## BaZrO<sub>3</sub> in I4/mcm, +2.25% shear strain between [100] and [001]
G0W0+BSE results
optical reflectance for 589 nm light: 14.41 %
refractive index at 589 nm: 2.224

## CsAgF<sub>4</sub> in P4/mmm
DFT (r2SCAN) results
remark: doubtful: two programs disagree under PBEsol
optical reflectance for 589 nm light: 20.90 %
refractive index at 589 nm: 0.663
k at 589 nm: 0.766

## Cd<sub>3</sub>Mg<sub>2</sub>Cu<sub>2</sub>As<sub>4</sub> in P-3m1
DFT (r2SCAN) results
optical reflectance for 589 nm light: 47.06 %
refractive index at 589 nm: 3.841
k at 589 nm: 2.364
refractive index at 193 nm: 1.125
k at 193 nm: 2.225

## β-HgS, +3.6% uniaxial strain along [110]
AM05 results
optical reflectance for 589 nm light: 30.80 %
refractive index at 589 nm: 3.164
k at 589 nm: 0.975
refractive index at 193 nm: 2.113
k at 193 nm: 1.171
experimental value: unstrained HgS (F-43m): refractive index = 3.37 (at 589 nm, 4-coordinate polymorph)

## Ag5Al2 in I4/mmm, at 2.5 GPa
DFT (LDA) results
optical reflectance for 589 nm light: 66.93 %
refractive index at 589 nm: 1.809
k at 589 nm: 3.740
refractive index at 193 nm: 1.131
k at 193 nm: 1.304

## NiPtAl2 in P4/mmm
DFT (r2SCAN) results
optical reflectance for 589 nm light: 55.44 %
refractive index at 589 nm: 2.617
k at 589 nm: 3.227
refractive index at 193 nm: 1.905
k at 193 nm: 1.935

## TaCo<sub>2</sub>Pd in Pmmn
DFT (r2SCAN) results
optical reflectance for 589 nm light: 54.86 %
refractive index at 589 nm: 3.922
k at 589 nm: 3.245
refractive index at 193 nm: 1.262
k at 193 nm: 2.148

## A7 P in R-3m, -2% biaxial strain in the (0001) plane
MS-B86bl results
optical reflectance for 589 nm light: 59.07 %
refractive index at 589 nm: 4.876
k at 589 nm: 3.623
refractive index at 193 nm: 1.380
k at 193 nm: 3.329
experimental value: unstrained P (white, cubic, I-43m): refractive index = 2.1463

## AuCuPdSn in Ama2
DFT (PBEsol) results
optical reflectance for 589 nm light: 54.62 %
refractive index at 589 nm: 2.482
k at 589 nm: 3.123
k at 193 nm: 1.966

## YPd5Se in P4/mmm, +3% uniaxial strain along [001]
DFT (LDA) results
optical reflectance for 589 nm light: 54.98 %
refractive index at 589 nm: 3.205
k at 589 nm: 3.285
refractive index at 193 nm: 1.351
k at 193 nm: 1.731

## Mg2FeH6 in Fm-3m
HSE06+BSE results
optical reflectance for 589 nm light: 14.54 %
refractive index at 589 nm: 2.233

## In<sub>2</sub>GaTe<sub>2</sub>S in P4mm, at 4 GPa
TM results
optical reflectance for 589 nm light: 40.04 %
refractive index at 589 nm: 2.896
k at 589 nm: 2.034
refractive index at 193 nm: 1.007
k at 193 nm: 2.233

## inverse perovskite Sr<sub>3</sub>SnO
AM05 results
optical reflectance for 589 nm light: 40.48 %
refractive index at 589 nm: 3.401
k at 589 nm: 1.867
refractive index at 193 nm: 0.871
k at 193 nm: 1.199

## CaMg<sub>2</sub>Sb<sub>2</sub> in I4/mmm
SG4 results
optical reflectance for 589 nm light: 49.26 %
refractive index at 589 nm: 4.546
k at 589 nm: 2.253
refractive index at 193 nm: 0.609
k at 193 nm: 2.098